Simulation summary

Formula	Symmetry	System	Theory	Result
Sc4SiGeO10	I-4m2, #119	sheared by +1.5% between the [110] and [001] axes	hybrid DFT (HSE06)	calculated min. direct gap 4.631 eV; total energy per atom referenced to zero strain 0.805 meV atom⁻¹; shear stress component 1.339 GPa
NaAgTlAlS4	I-4, #82	at the lattice parameters of CuAgTlAlS4	LMBJ	calculated min. direct gap 2.323 eV
Cd7S6Se	R3m, #160	-	hybrid DFT (HSE06)	calculated min. direct gap 1.685 eV
ZrV2Se4	Cm, #8	-	DFT (r2SCAN)	calculated min. direct gap 0.329 eV
P2O5	Fdd2	-	evGW0@r2SCAN	calculated min. direct gap 9.615 eV
ScSb3Se4TeS	Pm	-	r2SCAN0	calculated min. direct gap 1.727 eV
CaSb4	P21/c	-	hybrid DFT (HSE06)	calculated min. direct gap 0.735 eV
Ga3Al2P5	I-4m2, #119	-	DFT-PBEsol	calculated min. direct gap 1.545 eV